DFT results

| Formula | Space group | Theory | Result |
|---|---|---|---|
| ZnMgSe2 | P4/mmm, No. 123 | SevenNet-0 (machine-learned potential) | cell volume 81.23 Å³; number of formula units Z 1; volume per atom 20.31 Å³ |
| SmBaCl5 | C2/c, No. 15 | r2SCAN+rVV10 | cell volume 725.2 Å³; number of formula units Z 4; volume per atom 25.90 Å³ |
| V4Co2Si5 | Ibam, No. 72 | DFT-PBE | cell volume 543.4 Å³; number of atoms in the cell 44; volume per atom 12.35 Å³ |
| Al2HgC2 | P-3m1, No. 164 | DFT (LDA) | cell volume 63.08 Å³; number of formula units Z 1 |
| Cu2Ho2O5 | Pna21, No. 33 | r2SCAN+U | cell volume 464.0 Å³; number of formula units Z 4 |
| AgFeP2O7 | P21/c | r2SCAN+U | cell volume 526.2 Å³; number of formula units Z 4; volume per atom 11.96 Å³ |
| Ti2GeO5 | Imma | r2SCAN+U+rVV10 | cell volume 1898 Å³; number of atoms in the cell 160; volume per atom 11.86 Å³ |
| Hf3Al3C5 | P63/mmc | PET-OMAD-S (machine-learned potential) | cell volume 258.5 Å³; number of atoms in the cell 22 |
| Ru2VO4F2 | Pc | r2SCAN+U | cell volume (Z = 2) 196.4 Å³ |
| CsBSe2 | P-6 | r2SCAN+rVV10 | cell volume 472.8 Å³; number of atoms in the cell 12 |
| Ba3STe2 | P-3m1, No. 164 | DFT-PBEsol | cell volume 229.8 Å³; number of atoms in the cell 6 |
| Cs3Sb2Br9 | P-3m1 | LAK | cell volume (14 atoms) 537.7 Å³ |
| Al6CrTi | P4/mmm, No. 123 | MACE-MPA-0 (machine-learned potential) | cell volume (Z = 1) 119.9 Å³ |
| FeCoBa2O6 | I4/mmm, No. 139 | r2SCAN+U | cell volume 254.6 Å³; number of atoms in the cell 20 |
| ZnPt2Rh | P4/mmm, No. 123 | optB88-vdW | cell volume (Z = 1) 59.29 Å³; volume per atom 14.82 Å³ |
| Ge3As4 | P-43m, No. 215 | RPBE | cell volume (7 atoms) 174.2 Å³ |